With DFT (r2SCAN), we obtain for Rh5Fe [P4/mmm] (remark: not the ground state) a total magnetic moment of 3.27 μB/formula unit.